First-principles data

crystal  space group  method  result
TaAg2In  P4mm  LDA  conventional cell volume 68.89 Å³; number of atoms in the cell 4; volume per atom 17.22 Å³
ZrTi2O6  P1  r2SCAN+U  conventional cell volume (36 atoms) 393.5 Å³